DFT results

HSE06 + SOC run on GeS2 [No. 122], hole transport finished: Seebeck coefficient at 600 K (doping 1e+18 per cm³) = 744 μV/K, Seebeck coefficient at 600 K (doping 1e+19 per cm³) = 547 μV/K, Seebeck coefficient at 600 K (doping 1e+20 per cm³) = 357 μV/K, Seebeck coefficient at 600 K (doping 1e+21 per cm³) = 190 μV/K